First-principles data

Q: What does HISS give for the Pt5Ni7(001) surface in No. 12 (5.5 Å film) (remark: doubtful: the cells may be in different spin or electronic states, so their differences needn't come from the stated change)?
A: The net magnetic moment is 0.69 μB per atom.

Task: estimate the r2SCAN with HSE06 band edges result for Mn on the Li site in ilmenite LiNbO3 (in the growth that favours it most) (remark: further charges may be stable).
Answer: formation energy with Fermi level at valence band top (charge -1) 5.30 eV, formation energy with Fermi level at valence band top (charge -2) 9.85 eV, formation energy with Fermi level at valence band top (charge -3) 14.52 eV and formation energy with Fermi level at valence band top (charge -4) 19.78 eV

Q: What does r2SCAN+U give for InCrTeO6 in No. 163 (at 600 K)?
A: The lattice thermal conductivity (a) is 8.6 W/(m K), the lattice thermal conductivity (b) is 8.6 W/(m K) and the lattice thermal conductivity (c) is 6.8 W/(m K).

Task: estimate the HSE06 with r2SCAN's spin-orbit shift result for the 2D heterostructure molybdenum diselenide/In2Se3-up.
Answer: calculated lower sheet's gap 1.50 eV and calculated upper sheet's gap 1.79 eV

Task: estimate the r2SCAN+rVV10 result for C4H9N3O6 in No. 1.
Answer: energy above hull 282 meV/atom, cohesive energy 4.36 eV/atom and density 1.64 g/cm³

Task: estimate the PBEsol result for AgNiP in No. 187 (remark: without LO-TO splitting).
Answer: highest zone-center phonon frequency 384 cm⁻¹

Task: estimate the r2SCAN result for CeAu2Cd in No. 225.
Answer: electrons per atom (filled shells, Cd 4d) 10 and band centre from the Fermi level (filled shells, Cd 4d) -9.10 eV

Task: estimate the r2SCAN result for the CsCu4S3(001) surface in No. 123.
Answer: work function 1.18 eV

Q: What does HSE06 + SOC give for negative charge carriers (e⁻) in Ba3P4 in No. 43?
A: The highest power factor over relaxation time (300 K) is 8.1 ×10¹⁰ W/(m K² s), the highest power factor over relaxation time (600 K) is 23 ×10¹⁰ W/(m K² s) and the highest power factor over relaxation time (900 K) is 37 ×10¹⁰ W/(m K² s).

Q: What does r2SCAN give for Ba3PtAg2 in No. 10?
A: The states at the Fermi level per eV per atom of its element (Ba 5d) is 0.79, the states at the Fermi level per eV per atom of its element (Pt 5d) is 0.072 and the states at the Fermi level per eV per atom of its element (Ag 4d) is 0.023.

Q: What does r2SCAN give for Sn2O3 in No. 14?
A: The formation energy is -1.56 eV per atom.

Task: estimate the r2SCAN result for Pd8Au2Te in No. 12.
Answer: absorption of a small sphere in water (400 to 700 nm) 18 μm²/μm³ and absorption of a small sphere in water (700 to 1350 nm) 4.2 μm²/μm³

Task: estimate the PBEsol result for BaAg2Si2 in No. 139 (+1% biaxial strain in the (110) plane) (remark: without LO-TO splitting).
Answer: highest zone-center phonon frequency 333 cm⁻¹

Q: What does r2SCAN+rVV10 give for KHo2CuSe4 in Cmcm (at 300 K)?
A: The cubic forces at classical thermal displacements percent of harmonic is 21, the four phonon percent of heat carrying phonons scattering is 12 and the tunnelling percent of conductivity is 7.

Task: estimate the HSE06 result for the Zn5TeSe4(001) surface in No. 119 (a half layer of Zn termination above Se, Zn, Se, Zn, Se, Zn and Te, from the bulk band edges).
Answer: surface electron affinity 3.58 eV

Task: estimate the PBEsol+DMFT at 600 K with a fixed double counting result for Mn3Si in I4/mmm.
Answer: magnetic ions' share of the states at the poorer edge of the gap by DMFT, taken as 0 if there is no gap or a wide band sets it 0.00 % and mean lasting moment of the Mn atoms by DMFT 1.85 μB